Computed values

formula  space group  case  method  remark  result
magnesium zinc oxide (Mg5ZnO6)  C2/m, No. 12  -  HSE06  -  calculated band gap 5.5 eV
Fm-3m SrF2 (110)/I-42d MgSiAs2 (101) stack  -  -  r2SCAN+rVV10  -  work of separation per unit area 0.82 J m-2; d_min (film–substrate) 1.88 Å; interfacial dipole -1.59 eV
MgAs2Se4  R-3m, No. 166  -  r2SCAN+rVV10  -  magnesium electric field gradient (V_zz) -0.154 ×10²¹ V/m²; asymmetry parameter η of the Mg EFG tensor 0.00; absolute value of the nuclear quadrupole coupling constant of magnesium 0.743 MHz; highest NQR transition frequency for Mg 0.223 MHz; arsenic electric field gradient (V_zz) -0.199 ×10²¹ V/m²; asymmetry parameter η of the As EFG tensor 0.00
W2NbS3Te3  Cm, No. 8  As(S) (site 2 of 3), 1 in 9  HSE06  -  density of states within about 0.4 eV of the Fermi energy 0.234 states/eV per atom
titanium cobalt silicide (TiCoSi)  Pnma, No. 62  (001)-oriented surface, terminated by Co over Si  r2SCAN  -  direction-averaged surface stress (tensile positive) 2.2 N/m
W3Cr4  I4/mmm  -  r2SCAN  -  W 5d PDOS per atom integrated over occupied states 4.9; W 5d-band center vs. E_F (occupied states) -2.98 eV; Cr 3d PDOS per atom integrated over occupied states 5.1; Cr 3d-band center vs. E_F (occupied states) -2.37 eV
strontium manganese tungsten oxide (Sr3Mn2WO9)  P-3m1, No. 164  -  r2SCAN+U  -  ε″ (interband, 0.5 eV) 19; ε″ (interband, 0.75 eV) 7.1; ε″ (interband, 1 eV) 3.2; ε″ (interband, 1.25 eV) 3.3; ε″ (interband, 1.5 eV) 3.4; ε″ (interband, 2 eV) 4.7
lutetium titanium oxide (LuTiO3)  Cc, No. 9  -  r2SCAN+U  -  valence band edge splitting ΔE_v between spin channels 0.34 eV; absolute difference between majority- and minority-spin CBM energies 0.10 eV
indium gallium thallium antimonide (InGa5TlSb7)  R3m, No. 160  -  LDA  -  average volume per atom 30 A^3/atom
Rh-Ir-Ga compound RhIrGa2  P4/mmm, No. 123  -  r2SCAN  -  rhodium electric field gradient (V_zz) 0.72 ×10²¹ V/m²; asymmetry parameter η of the Rh EFG tensor 0.00; gallium electric field gradient (V_zz) -0.06 ×10²¹ V/m²; asymmetry parameter η of the Ga EFG tensor 0.00; absolute value of the nuclear quadrupole coupling constant of gallium 0.237 MHz; highest NQR transition frequency for Ga 0.118 MHz
Al0.5Ba0.24Si0.18La0.08O1.033N0.291 glass  -  -  r2SCAN+rVV10  a learned potential made the glass  c_v (harmonic, 500 K) 0.595 J g⁻¹ K⁻¹; c_v (harmonic, 600 K) 0.622 J g⁻¹ K⁻¹
silver copper oxide (AgCu3O2)  I4_132, No. 214  (111)-oriented surface  r2SCAN+U  -  γ_surf 0.7 J m-2
MgZnS2  P-4m2  -  HSE06  -  calculated E_g^dir 3.86 eV
cesium hafnium fluoride (Cs3HfF8)  I-42m, No. 121  -  r2SCAN  -  N(E_F) including spin-orbit coupling 0.86 per eV per atom
Ba-Rh-Sn compound BaRhSn2  Cmcm, No. 63  -  r2SCAN  -  absorption cross section per unit volume of a small sphere in water from 400 to 700 nm 19 μm²/μm³; absorption cross section per unit volume of a small sphere in water from 700 to 1350 nm 9.8 μm²/μm³
Sc-Ni-Pd compound Sc2NiPd  Fm-3m, No. 225  -  r2SCAN  -  mean Bader charge on scandium atoms 1.55 e; mean Bader charge on nickel atoms -1.34 e; mean Bader charge on palladium atoms -1.75 e
potassium copper iron chloride (KCuFeCl5)  C2/c, No. 15  -  HSE06  -  calculated E_g^dir 0.94 eV
tin cadmium selenide (SnCd4Se5)  I-4, No. 82  -  SG4  -  average volume per atom 30 A^3/atom
Sn3Pt3ScLu2Li3  Imm2, No. 44  on the lattice of Li3Lu2ScPt3Ge3  r2SCAN  -  mean distance to the closest neighbouring atom 2.726 Å; average distance from the Sn site to its first coordination shell 2.838 Å
ZnPdO3  R-3  at 300 K  r2SCAN  -  cubic anharmonicity of the forces at classical thermal amplitudes as a percentage of the harmonic term 14; four-phonon share of heat-carrying phonon scattering in per cent 10; percentage of lattice thermal conductivity from wave-like tunnelling 2
Sc-Hf-In-Ga compound ScHfInGa  P4mm, No. 99  -  r2SCAN  -  magnetic moment per atom 0.1 Bohr magnetons per atom
niobium germanide (Nb10Ge7)  P-31m, No. 162  neutral H(i), 34-atom cell, Nb-rich  TM  doubtful: it includes the strain energy of another functional's geometry  formation enthalpy -0.2 eV
indium gallium sulfide (InGaS2)  C2/c, No. 15  (001)-oriented surface  r2SCAN+rVV10  -  γ_surf 0.2 J m-2
Ti-Co-Ga compound Ti3Co4Ga  R-3m, No. 166  -  r2SCAN  -  Ti 3d contribution to N(E_F) in states per eV per Ti atom 0.38; Co 3d contribution to N(E_F) in states per eV per Co atom 0.14; Ga 4s contribution to N(E_F) in states per eV per Ga atom 0.013; Ga 4p contribution to N(E_F) in states per eV per Ga atom 0.19
V2Au3P3  C2/m  -  r2SCAN+rVV10  -  E_compound − E_competing phases 63 meV/atom
NaBrCl3  P1, No. 1  -  r2SCAN+rVV10 shifted to the HSE06 gap  -  zero-frequency electronic refractive index 1.95; high-frequency dielectric constant 3.80; n at 589 nm 2.05; birefringence Δn at long wavelengths 0.623; refractive-index anisotropy at 589 nm 0.736; Abbe no. 13
rubidium uranium chloride (Rb2UCl5)  Pnma, No. 62  -  r2SCAN+U  -  rubidium electric field gradient (V_zz) 1.92 ×10²¹ V/m²; asymmetry parameter η of the Rb EFG tensor 0.96; absolute value of the nuclear quadrupole coupling constant of rubidium 6.19 MHz; highest NQR transition frequency for Rb 3.54 MHz
barium platinum nitride (Ba5PtN)  C2/c, No. 15  -  r2SCAN  -  N(E_F) 0.56 per eV per atom
silver cobalt fluoride (AgCoF5)  C2/c, No. 15  -  r2SCAN+U  -  vibrational Helmholtz free energy at 50 K 48 meV/atom; vibrational Helmholtz free energy at 100 K 45 meV/atom; vibrational Helmholtz free energy at 200 K 31 meV/atom; vibrational Helmholtz free energy at 298 K 8 meV/atom; vibrational Helmholtz free energy at 600 K -103 meV/atom; vibrational Helmholtz free energy at 1000 K -307 meV/atom
lanthanum platinum rhodium phosphide (La2PtRhP2)  P-6m2, No. 187  -  PBEsol  -  electrical resistivity at 300 K 35 μΩ cm
yttrium iridium gallium germanide (Y3IrGa3Ge2)  P-62m, No. 189  -  r2SCAN  -  Ga 4p PDOS per atom integrated over occupied states 2.2; Ga 4p-band center vs. E_F (occupied states) -3.93 eV; Ge 4s PDOS per atom integrated over occupied states 1.3; Ge 4s-band center vs. E_F (occupied states) -9.22 eV; Ge 4p PDOS per atom integrated over occupied states 3.0; Ge 4p-band center vs. E_F (occupied states) -3.12 eV
P-6m2 MoP (10-10)/R-3m LaCuO2 (01-12) stack  -  -  r2SCAN+rVV10  -  d_min (film–substrate) 1.58 Å; interfacial dipole 0.848 eV